Computed values

## HfSi₂Ta₂Ti (Fmm2, No. 42)
SG4 results
volume of the unit cell: 405.2 Å³
number of formula units Z: 4

## ErSI (Pmmn)
r2SCAN+rVV10 results
cell volume V: 197.9 Å³
number of formula units Z: 2

## HfNi₄Si₄Ti₂Zr (Cm, No. 8)
r2SCAN results
volume of the conventional unit cell (24 atoms): 349.5 Å³

## antiperovskite CInTi₃ (Pm-3m, No. 221)
rev-vdW-DF2 results
conventional cell volume: 75.88 Å³
number of formula units Z: 1

## AlBSe₄Zn (I-4, No. 82)
B1WC results
volume of the unit cell: 299.2 Å³
number of atoms in the cell: 14
volume per atom: 21.37 Å³

## Mo₂N₆W (P6₃/mmc, No. 194)
r2SCAN results
cell volume: 170.3 Å³
number of formula units Z: 2
volume per atom: 9.460 Å³

## Cr₇O₁₂Ti (P1, No. 1)
r2SCAN results
volume of the conventional unit cell: 195.0 Å³
number of formula units Z: 1

## EuLu₂O₄ (Pnma, No. 62)
r2SCAN results
unit cell volume: 385.0 Å³
number of formula units Z: 4